First-principles data

Task: estimate the PBEsol+DMFT result for HgCoS2 (P63/mmc).
Answer: Sommerfeld coefficient 7.208 mJ/(mol K²)

Q: What does r2SCAN meta-GGA give for Pb2MnSbO8 (C2/m)?
A: The convex hull distance ΔE_hull is 112 meV atom⁻¹, the cohesive energy per atom is 4.19 eV per atom, the total density of states (TDOS) at EF is 0.07 per eV per atom, the band value of the electronic specific heat coefficient is 2.0 mJ/(mol K²), the ρ is 7.96 g cm⁻³ and the energy of formation including the spin-orbit interaction is -1.299 eV per atom.